compound	symmetry	functional	refractive index at 589 nm (across c)	refractive index at 589 nm (along c)
SrPtCl6	R-3m	r2SCAN+rVV10 shifted to the HSE06 gap	2.22	2.40